{"formula": "ZrHfZn", "sg": "I4mm", "xc": "PET-MAD-S 1.6 (machine-learned potential)", "lowest ω_opt(Γ) (< 0 if imaginary) [cm^-1]": 134.6}
{"formula": "ordered SbSeBr0.25Cl0.75", "sg": "P3m1, trigonal", "case": "uniaxial ε_[1-100] = -3.6%, ε⊥ = 0", "xc": "r2SCAN+D3(BJ)", "lowest ω_opt(Γ) (< 0 if imaginary) [cm^-1]": 36.84}
{"formula": "Ta3Mn2Fe", "sg": "P4/mmm, tetragonal", "xc": "GGA-PBEsol", "lowest ω_opt(Γ) (< 0 if imaginary) [cm^-1]": 80.14}
{"formula": "SrPdCd4", "sg": "P-6m2, hexagonal", "xc": "HSE", "lowest ω_opt(Γ) (< 0 if imaginary) [cm^-1]": 46.56}
{"formula": "D019 WCo3", "case": "-2% [0001] uniaxial strain", "xc": "r²SCAN", "lowest ω_opt(Γ) (< 0 if imaginary) [cm^-1]": 89.05}
{"formula": "Cs2Ba2BiSb", "sg": "P-4m2, tetragonal", "xc": "r²SCAN", "lowest ω_opt(Γ) (< 0 if imaginary) [cm^-1]": 18.30}
{"formula": "Ca3Be2Cu2As4", "sg": "P-3m1, trigonal", "xc": "r²SCAN", "lowest ω_opt(Γ) (< 0 if imaginary) [cm^-1]": 57.30}
{"formula": "InGa3BAs5", "sg": "R3m, rhombohedral", "xc": "PET-MAD-S 1.6 (machine-learned potential)", "lowest ω_opt(Γ) (< 0 if imaginary) [cm^-1]": 39.78}
{"formula": "kappa-Co3AlC", "sg": "Pm-3m, cubic", "xc": "GGA-PBEsol", "lowest ω_opt(Γ) (< 0 if imaginary) [cm^-1]": 188.8}
{"formula": "SrGaAlSe4", "sg": "P4/nbm, tetragonal", "xc": "GGA-PBEsol", "lowest ω_opt(Γ) (< 0 if imaginary) [cm^-1]": 48.07, "mean electronic dielectric constant ε∞": 6.419, "zero-frequency electronic refractive index (directional average)": 2.534, "optical birefringence (extraordinary minus ordinary)": 0.299}
{"formula": "cesium lead tribromide (CsPbBr3)", "sg": "R-3c, rhombohedral", "case": "-3% isotropic strain within the (0001) plane", "xc": "GGA-PBEsol", "lowest ω_opt(Γ) (< 0 if imaginary) [cm^-1]": -25.39}
{"formula": "MgLaGa2", "sg": "P4/mmm, tetragonal", "xc": "HSE", "lowest ω_opt(Γ) (< 0 if imaginary) [cm^-1]": 46.94}